{"formula": "CaMn(CO3)2", "sg": "R-3", "xc": "r²SCAN+U", "unit-cell volume (hexagonal axes) [Å³]": 337.5, "number of formula units Z": 3, "volume per atom [Å³]": 11.25}